Computed values

Task: estimate the DFT (r2SCAN) result for Ba2Pd2Ge [Fdd2].
Answer: resistivity times mean free path along worst axis 539 ×10⁻¹⁶ Ω m²

Q: What does DFT (r2SCAN) give for scandium tantalum mercury carbide (Sc2Ta3Hg2C4) [P63/mmc]?
A: The density is 11.57 g/cm³, the energy above competing phases is 37 meV/atom, the cohesive energy is 6.41 eV/atom and the states at Fermi level is 0.41 per eV per atom.